Computed values

At the GGA-PBEsol level, antifluorite sodium monoxide shows a cell volume V (12 atoms) of 170.0 Å³.